DFT results

Q: What does HSE06 give for Li2CuI3 (Cmc21)?
A: The total magnetic moment is 0.00 μB per formula unit.

Task: estimate the r2SCAN+D4 result for Hg3Sb2Se3 (No. 160).
Answer: total magnetic moment 0.00 μB per formula unit

Task: estimate the r2SCAN+rVV10 result for Bi2Nb3Te5 (No. 1).
Answer: total magnetic moment 0.00 μB per formula unit

Q: What does r2SCAN give for CaMgO2 (No. 31)?
A: The total magnetic moment is 0.00 μB per formula unit.

Q: What does r2SCAN+rVV10 give for LiCr5Te8 (F-43m)?
A: The total magnetic moment is 15.00 μB per formula unit.

Q: What does r2SCAN give for MnInSi (No. 62)?
A: The total magnetic moment is 0.00 μB per formula unit.

Task: estimate the r2SCAN+U result for BaFe4O7 (No. 149).
Answer: total magnetic moment 0.00 μB per formula unit

Q: What does r2SCAN+rVV10 give for KOH·H2O (No. 8)?
A: The total magnetic moment is 0.00 μB per formula unit.

Task: estimate the r2SCAN result for Lu15TaW7TcO48 (No. 1) (remark: the magnetic order is undecided).
Answer: total magnetic moment 3.00 μB per formula unit

Task: estimate the r2SCAN+rVV10 result for (NO)(AsF6) (No. 146).
Answer: total magnetic moment 0.00 μB per formula unit

Task: estimate the r2SCAN result for Ca2GaAlO5 (Ima2).
Answer: total magnetic moment 0.00 μB per formula unit

Task: estimate the r2SCAN+rVV10 result for Li2CaSiO4 (No. 121).
Answer: total magnetic moment 0.00 μB per formula unit